Formula	Symmetry	Case	Theory	Remark	Result
Zr2GaN	P63/mmc, No. 194	-	DFT (r2SCAN)	-	B_0 156 GPa
Sc7P3	P63mc	-	DFT (r2SCAN)	-	ΔE_f -1.08 eV per atom
ScCrS3	P6322	(10-12) surface	DFT (r2SCAN)	may be polar	surface energy 0.89 J/m2
ThHf2Fe9	R-3m, No. 166	double counting: fixed, kelvin: 600	r2SCAN+DMFT at 600 K with a fixed double counting, paramagnetic	-	E_g (DMFT, paramagnetic) 0.0 eV; largest long-lived local moment along one axis in paramagnetic DMFT 1.31 μB; largest DMFT instantaneous on-site magnetic moment (z component) 2.13 μB